First-principles data

* AgCuOS (P21/m): r2SCAN meta-GGA elastic modulus c11 193 GPa, elastic modulus c12 82.3 GPa, elastic modulus c13 55.6 GPa, elastic modulus c22 123 GPa, elastic modulus c23 44.2 GPa, elastic modulus c33 90.3 GPa
* calcium titanate (Cmcm, #63), conduction-band electrons: HSE06 + SOC Seebeck coefficient α for a doping density of 1e+18/cm³ at 900 K -744 μV K⁻¹, Seebeck coefficient α for a doping density of 1e+19/cm³ at 900 K -546 μV K⁻¹, Seebeck coefficient α for a doping density of 1e+20/cm³ at 900 K -350 μV K⁻¹, Seebeck coefficient α for a doping density of 1e+21/cm³ at 900 K -171 μV K⁻¹
* TiN on InGaAs2(110): r²SCAN with HSE06 band edges (remark: this method failed a lab check: a barrier's change between two contacts on one III–V crystal; this method failed a lab check: a barrier's change between two nitrides or other such compounds on Si or Ge) p-SBH 0.69 eV
* nickel hexachlorostannate (P-31c, #163): r²SCAN+rVV10 total magnetic moment per atom 0.00 μ_B/atom
* TaNb2C3 (C2/m, #12), gap: HSE06, wavelength: 343, period: 94, width: 28, height: 141: r²SCAN, with independent particles film refractive index at 343 nm 3.44, optical constant k of the film at 343 nm 1.67
* ZrP2S7 (Fddd, #70): r²SCAN+rVV10 and r²SCAN frequency of the strongest IR mode 484 cm-1, integrated IR intensity (strongest peak) 704 km/mol, total intensity of the IR-active modes 3379 km/mol, highest polar longitudinal optical phonon frequency 640 cm-1
* Y4ZnS2 (Cmcm), (130) surface: r2SCAN meta-GGA work function Φ 3.11 eV
* FePd6Ag (P4/mmm): r2SCAN meta-GGA ω_p 5.77 eV, RMS Fermi velocity 4.86 ×10⁵ m/s, λ × ρ_0 9.36 ×10⁻¹⁶ Ω m², lowest Drude plasma frequency 5.54 eV, largest principal plasma frequency 5.88 eV, ρλ product along the best axis 8.89 ×10⁻¹⁶ Ω m²
* alpha-tungsten trioxide (P4/ncc, #130), Fe(W), 1 in 8: r2SCAN meta-GGA net magnetic moment of the simulation cell (spin only) 4 μ_B, largest single-site spin moment (m_max) 1.955 μ_B
* La2Pt4GaAl3 (P-4m2): AM05 atomic volume 19.0 Å3/atom
* Ni–Fe–Co–P amorphous alloy (59 at.% Ni, 17 at.% Fe, 6 at.% Co and 18 at.% P): r2SCAN meta-GGA (remark: a learned potential made the glass; this method failed its lab check) phonon thermal conductivity at room temperature 0.88 W/(m·K)
* ScTa6Sn6 (P6/mmm, #191): r2SCAN meta-GGA L* 76, CIELAB a* 2, b* value 3, C* 3